1. bismuth titanium oxide Bi25TiO39 (P1): r²SCAN+U calculated band gap 0.00 eV